Simulation summary

Crystal  Symmetry  Method  R(450 nm) [%]  R(550 nm) [%]  R(633 nm) [%]  R(650 nm) [%]
Mg3Au4Zn2  C2/m, monoclinic  DFT (r2SCAN)  71  78  79  79
Mg3RhIn4  I4/mmm, tetragonal  DFT (r2SCAN)  65  68  68  68
CaAg3Rh4O12  Im-3  DFT (r2SCAN)  35  32  39  40
Pd3PtCu2  Cmmm  DFT (r2SCAN)  61  69  72  72
Pd2CuBi  Fm-3m  DFT (r2SCAN)  55  46  39  40
LaAg8In3  P3m1  DFT (r2SCAN)  71  73  75  76
TiPt8  I4/mmm  DFT (r2SCAN)  71  66  65  66
YPd6Ge4  P-6m2, hexagonal  DFT (r2SCAN)  49  53  49  49
IrAgZn4  C2/m  DFT (r2SCAN)  51  50  61  62
Ca2Pd2Cu  C2/c, monoclinic  DFT (r2SCAN)  48  48  54  55
Mg5Pd  Pmma, orthorhombic  DFT (r2SCAN)  81  83  84  84
Pd8Bi2S  Immm, orthorhombic  DFT (r2SCAN)  46  55  60  60